{"formula": "A15 V3Pt", "sg": "Pm-3n", "xc": "PBE", "unit cell volume (8 atoms) [Å³]": 111.3}